{"compound": "hexagonal NaGaSnP₂", "space_group": "P6₃mc", "method": "HSE06 hybrid DFT", "cell volume V [Å³]": 230.6, "number of atoms in the cell": 10, "volume per atom [Å³]": 23.06}
{"compound": "D019 WCo₃", "method": "r2SCAN meta-GGA", "volume of the unit cell [Å³]": 92.00, "number of atoms in the cell": 8}
{"compound": "tetragonal TaVS₅", "space_group": "I4mm", "method": "DFT (PBEsol)", "volume of the unit cell (14 atoms) [Å³]": 432.7}
{"compound": "tetragonal tungsten disulphide (WS₂)", "space_group": "I-42d", "method": "DFT (PBEsol)", "conventional cell volume (Z = 4) [Å³]": 253.3}